Within DFT (r2SCAN), Ni₂AlP (space group P2₁/c) is found to have an E_form of -0.6 eV per atom.

Within hybrid DFT (HSE06), CaSc2O4 (space group Cmcm) is found to have an E_form of -3.5 eV per atom.

V₂TaC₂ (space group C2/c) was studied in AM05 (remark: doubtful: it includes the strain energy of another functional's geometry), where its E_form equals -0.5 eV per atom.

ordered Ba₀.₅Sr₀.₅Ag (space group Fm-3m) was studied in DFT (r2SCAN), where its E_form equals -0.2 eV per atom.

InSbS₄ (space group C2/m) was studied in DFT (r2SCAN), where its E_form equals -0.4 eV per atom.

C₃F₄ (space group Pbcn) was studied in r2SCAN+rVV10, where its E_form equals -0.8 eV per atom.

ordered PbTe₀.₈Se₀.₂ (space group R-3m) was studied in vdW-DF-cx, where its E_form equals -0.4 eV per atom.

Within DFT (r2SCAN), BiGa₂SbO₈ (space group Cmmm) is found to have an E_form of -1.6 eV per atom.

ordered Hf₃Co₂Si₁.₅Ge₁.₅ (space group Amm2) was studied in hybrid DFT (HSE06), where its E_form equals -0.6 eV per atom.

Ba3In2As4 (space group C2/m) was studied in DFT (PBEsol), where its E_form equals -0.8 eV per atom.

MnF₃ (space group P4₂/mnm) was studied in r2SCAN+U, where its E_form equals -2.7 eV per atom. In the lab, MnF3 (C2/c) shows a formation enthalpy of -261 kcal/mol (298.15 K).

NpSi₂ (space group C2/c) was studied in DFT (PBEsol), where its E_form equals -0.2 eV per atom.

Within DFT (r2SCAN), CaYAgAl (space group F-43m) is found to have an E_form of -0.3 eV per atom.

Within DFT (r2SCAN), Zr5Co2Au (space group I4/mcm) is found to have an E_form of -0.3 eV per atom.

BaMg₂Cu₂ (space group I4/mmm) was studied in BEEF-vdW, where its E_form equals -0.1 eV per atom.

HoMoO₄Br (space group P-1) was studied in DFT (r2SCAN), where its E_form equals -2.7 eV per atom.